DFT results

La5Sb2Te2 (I4/mmm) was studied in r²SCAN+rVV10, where its magnetic moment per formula unit equals 0.00 μB.